DFT results

Yb2TeO6 [P321]
functional: DFT-r2SCAN
valence band edge splitting ΔEv between spin channels: 0.44 eV
opposite-spin conduction band edge above the CBM: 2.80 eV

Ti3NbSi2Ge2 [Pmmm]
functional: DFT-PBEsol
heat of formation: -0.5 eV atom⁻¹

Sn3AgLa3 [C2/m]
functional: DFT-r2SCAN
ωp: 1.54 eV
square root of the mean-square Fermi velocity: 2.56 ×10⁵ m/s
product of resistivity and mean free path: 58.3 ×10⁻¹⁶ Ω m²
smallest principal plasma frequency: 1.39 eV
largest principal plasma frequency: 1.77 eV
resistivity–mean free path product along the best axis: 46.4 ×10⁻¹⁶ Ω m²

VZnO3F [P21/m]
functional: r2SCAN shifted to the HSE06 gap
photon energy hν at the 1 per micron onset of direct absorption: 4.19 eV
calculated optical absorption onset relative to Eg: 0.16 eV
photon energy hν at the 10 per micron onset of direct absorption: 4.28 eV
direct absorption coefficient at 589 nm: 0.00 per μm
ideal solar cell efficiency for a 0.5 μm thick absorber with direct absorption only: 0.0 %

a-Hf18.18Si18.18N18.18O45.45, copper interstitial (Cu_i), mean over sites
functional: DFT-HSE06
remark: this method missed its lab check in oxides; a learned potential made the glass
vertical trap level above the valence band edge for q = +2 → +1: 2.28 eV
EC − Et, vertical transition +2 → +1: 2.11 eV
vertical trap level above the valence band edge for q = 0 → +1: 1.75 eV
EC − Et, vertical transition 0 → +1: 2.59 eV
vertical trap level above the valence band edge for q = 0 → -1: 4.13 eV
EC − Et, vertical transition 0 → -1: 0.21 eV

AlNbO4 [P21212]
functional: MS1
remark: doubtful
electron effective mass: 1.34 m_e

Ta3Zr2Si4 [P21/c]
functional: DFT-r2SCAN
first-neighbor distance r(Si–Si): 2.41 Å
nearest-neighbour Ta–Si distance: 2.55 Å
nearest-neighbour Zr–Si distance: 2.74 Å

half-Heusler ZrNiSn [F-43m], N on Sn's site, in the growth that favours it most
functional: r2SCAN with HSE06 band edges
remark: further charges may be stable
energy of defect formation with the Fermi level at the gap centre: 5.64 eV

Y3SiTe2 [C2/c]
functional: r2SCAN+rVV10
CIE L*: 64
colour parameter a*: -2
CIELAB yellow-blue coordinate b*: -2
C*: 3

P63mc CdS(10-10) on P43212 Y2Ge2O7(100)
functional: r2SCAN+rVV10 with HSE06 band edges
VBO (CdS − Y2Ge2O7): 2.20 eV
CBO (CdS − Y2Ge2O7): -1.44 eV

Ga4CO4 [I-4]
functional: DFT-r2SCAN
wavenumber of the lowest-lying optical phonon at the Brillouin zone centre (negative if imaginary): 157.9 cm-1

La2RbBr6 [C2/m]
functional: r2SCAN+rVV10
splitting between the top valence band and the next same-spin band: 2.42 eV

TiHfSc2N4 [P2/m]
functional: DFT-r2SCAN
single-crystal elastic constant C46: 6.5 GPa

Sc3Cu4Ga2 [C2/m]
functional: DFT-r2SCAN
EFG Vzz (Ga): 10.8 ×10²¹ V/m²
ηQ(Ga): 0.20
magnitude of CQ(Ga): 44.8 MHz
highest pure quadrupole resonance frequency of gallium: 22.6 MHz

BaZn3ScGaO7 [P63mc], holes
functional: r2SCAN + SOC
maximum PF/τ at 300 K: 22 ×10¹⁰ W/(m K² s)
maximum PF/τ at 600 K: 38 ×10¹⁰ W/(m K² s)
maximum PF/τ at 900 K: 44 ×10¹⁰ W/(m K² s)

Al5Zn6Mg4Li4NaTe20(122) surface [I-4]
functional: DFT-r2SCAN
γ_surf: 0.3 J/m2